Computed values

Fe2TeO3Cl2 (space group P2_1/m) was studied in r2SCAN+U+rVV10, where its absolute value of the spin moment μS at the Fe site (SOC included) equals 3.39 μB.